DFT results

Formula & Symmetry & Method & Result \\
\hline
tetragonal YMgIn2 & P4/mmm & r2SCAN & single-crystal elastic constant C11 108 GPa; single-crystal elastic constant C12 25.3 GPa; single-crystal elastic constant C13 37.8 GPa; single-crystal elastic constant C33 118 GPa; single-crystal elastic constant C44 48.3 GPa; single-crystal elastic constant C66 50.2 GPa \\
LaMg5In7 & Imm2 & r2SCAN & single-crystal elastic constant C44 22.6 GPa; single-crystal elastic constant C55 19.9 GPa; single-crystal elastic constant C66 16.7 GPa \\
monoclinic Ba6Te5Se & C2/m & r2SCAN+rVV10 & single-crystal elastic constant C11 57.9 GPa; single-crystal elastic constant C12 17.4 GPa; single-crystal elastic constant C13 25.2 GPa; single-crystal elastic constant C22 57.8 GPa; single-crystal elastic constant C23 25.1 GPa; single-crystal elastic constant C33 50.1 GPa \\
hexagonal Ag2Au7 & P-62m & r2SCAN & single-crystal elastic constant C11 175 GPa; single-crystal elastic constant C12 133 GPa; single-crystal elastic constant C13 106 GPa; single-crystal elastic constant C33 203 GPa; single-crystal elastic constant C44 7.7 GPa \\
LiEuAs & Pnma & r2SCAN & single-crystal elastic constant C44 45.5 GPa; single-crystal elastic constant C55 33.6 GPa; single-crystal elastic constant C66 45.4 GPa \\
orthorhombic Gd5Y3O12 & I212121 & r2SCAN and HSE06 & single-crystal elastic constant C44 68.8 GPa; single-crystal elastic constant C55 68.8 GPa; single-crystal elastic constant C66 69.2 GPa \\
tetragonal LaRuSb2 & P4/nmm & r2SCAN+rVV10 & single-crystal elastic constant C11 153 GPa; single-crystal elastic constant C12 67.7 GPa; single-crystal elastic constant C13 52.9 GPa; single-crystal elastic constant C33 112 GPa; single-crystal elastic constant C44 46.4 GPa; single-crystal elastic constant C66 70.3 GPa \\
Hf2In & I4/mmm & r2SCAN & single-crystal elastic constant C11 131 GPa; single-crystal elastic constant C12 116 GPa; single-crystal elastic constant C13 104 GPa; single-crystal elastic constant C33 126 GPa; single-crystal elastic constant C44 110 GPa; single-crystal elastic constant C66 74.8 GPa \\
triclinic ZnNi3B4O10 & P1 & r2SCAN+U & single-crystal elastic constant C44 78.4 GPa; single-crystal elastic constant C55 45.8 GPa; single-crystal elastic constant C66 48.0 GPa; single-crystal elastic constant C14 0.7 GPa; single-crystal elastic constant C15 16.1 GPa; single-crystal elastic constant C16 -6.2 GPa \\
triclinic C26H42N4 & P-1 & r2SCAN+rVV10 & single-crystal elastic constant C45 -1.7 GPa; single-crystal elastic constant C46 -1.0 GPa; single-crystal elastic constant C56 0.6 GPa \\
monoclinic C18H12CoN2S2 & P21/c & r2SCAN+rVV10 & single-crystal elastic constant C46 1.7 GPa \\
Y4Ru3Pd & P4/mmm & r2SCAN & single-crystal elastic constant C11 202 GPa; single-crystal elastic constant C12 69.0 GPa; single-crystal elastic constant C13 70.1 GPa; single-crystal elastic constant C33 192 GPa; single-crystal elastic constant C44 37.2 GPa; single-crystal elastic constant C66 39.2 GPa \\
orthorhombic Ca2IrPdP2 & Pmc21 & r2SCAN & single-crystal elastic constant C44 40.0 GPa; single-crystal elastic constant C55 38.1 GPa; single-crystal elastic constant C66 26.3 GPa \\
Zr2W4Al3C3 & C2/c & r2SCAN & single-crystal elastic constant C44 114 GPa; single-crystal elastic constant C55 114 GPa; single-crystal elastic constant C66 137 GPa; single-crystal elastic constant C15 4.2 GPa; single-crystal elastic constant C25 0.3 GPa; single-crystal elastic constant C35 -2.6 GPa \\
hexagonal SrLa5Sn3 & P63/mcm & r2SCAN & single-crystal elastic constant C11 80.7 GPa; single-crystal elastic constant C12 42.2 GPa; single-crystal elastic constant C13 19.4 GPa; single-crystal elastic constant C33 86.9 GPa; single-crystal elastic constant C44 26.3 GPa \\
orthorhombic SrZnO2 & Pna21 & r2SCAN & single-crystal elastic constant C11 117 GPa; single-crystal elastic constant C12 87.2 GPa; single-crystal elastic constant C13 71.0 GPa; single-crystal elastic constant C22 106 GPa; single-crystal elastic constant C23 84.4 GPa; single-crystal elastic constant C33 110 GPa \\
orthorhombic Y2Co2SiC & Immm & r2SCAN & single-crystal elastic constant C11 250 GPa; single-crystal elastic constant C12 113 GPa; single-crystal elastic constant C13 69.0 GPa; single-crystal elastic constant C22 287 GPa; single-crystal elastic constant C23 27.5 GPa; single-crystal elastic constant C33 200 GPa \\
tetragonal Ca4ScIn5 & P4/mmm & r2SCAN & single-crystal elastic constant C11 56.2 GPa; single-crystal elastic constant C12 35.7 GPa; single-crystal elastic constant C13 36.4 GPa; single-crystal elastic constant C33 54.5 GPa; single-crystal elastic constant C44 42.8 GPa; single-crystal elastic constant C66 43.0 GPa \\
ZrNiRhAu & Pmmm & r2SCAN & single-crystal elastic constant C11 284 GPa; single-crystal elastic constant C12 154 GPa; single-crystal elastic constant C13 153 GPa; single-crystal elastic constant C22 295 GPa; single-crystal elastic constant C23 146 GPa; single-crystal elastic constant C33 284 GPa \\
Sr8Mg2Ag & C2/m & r2SCAN & single-crystal elastic constant C46 1.3 GPa \\
C8H10Li4O13 & C2221 & r2SCAN+rVV10 & single-crystal elastic constant C44 13.3 GPa; single-crystal elastic constant C55 9.8 GPa; single-crystal elastic constant C66 22.7 GPa \\
Li2TiS3 & C2/m & r2SCAN & single-crystal elastic constant C11 119 GPa; single-crystal elastic constant C12 30.7 GPa; single-crystal elastic constant C13 23.1 GPa; single-crystal elastic constant C22 120 GPa; single-crystal elastic constant C23 23.9 GPa; single-crystal elastic constant C33 96.6 GPa \\
C6H10O6 & C2 & r2SCAN+rVV10 & single-crystal elastic constant C46 0.1 GPa \\
tetragonal Mg4AgGa5 & P4/mmm & r2SCAN & single-crystal elastic constant C11 97.4 GPa; single-crystal elastic constant C12 35.1 GPa; single-crystal elastic constant C13 42.6 GPa; single-crystal elastic constant C33 112 GPa; single-crystal elastic constant C44 15.4 GPa; single-crystal elastic constant C66 29.9 GPa \\
monoclinic La2GeS5 & P21/c & r2SCAN & single-crystal elastic constant C46 1.4 GPa \\
tetragonal Co4Ni & I4/m & r2SCAN & single-crystal elastic constant C11 300 GPa; single-crystal elastic constant C12 153 GPa; single-crystal elastic constant C13 185 GPa; single-crystal elastic constant C33 288 GPa; single-crystal elastic constant C44 146 GPa; single-crystal elastic constant C66 114 GPa \\
cubic HfRhCu4 & F-43m & r2SCAN & single-crystal elastic constant C11 292 GPa; single-crystal elastic constant C12 134 GPa; single-crystal elastic constant C44 61.9 GPa \\
IrF5 & C2/c & r2SCAN+rVV10 & single-crystal elastic constant C46 1.0 GPa \\
double perovskite Sr2CuWO6 & - & r2SCAN & single-crystal elastic constant C11 269 GPa; single-crystal elastic constant C12 88.4 GPa; single-crystal elastic constant C13 102 GPa; single-crystal elastic constant C33 173 GPa; single-crystal elastic constant C44 47.4 GPa; single-crystal elastic constant C66 75.0 GPa \\
Au2TeSe & Cm & r2SCAN+rVV10 & single-crystal elastic constant C46 5.4 GPa \\
monoclinic Sn6TeSe2S3 & C2/m & r2SCAN+rVV10 & single-crystal elastic constant C46 -5.3 GPa \\
tetragonal Ti2IrIn & P4/mmm & r2SCAN & single-crystal elastic constant C11 303 GPa; single-crystal elastic constant C12 72.4 GPa; single-crystal elastic constant C13 78.2 GPa; single-crystal elastic constant C33 222 GPa; single-crystal elastic constant C44 81.9 GPa; single-crystal elastic constant C66 63.4 GPa \\